Calculated properties

[r2SCAN+rVV10] amorphous LaScO3 (remark: a learned potential made the glass): clamped-ion relative permittivity = 4.34, ε_static = 24.9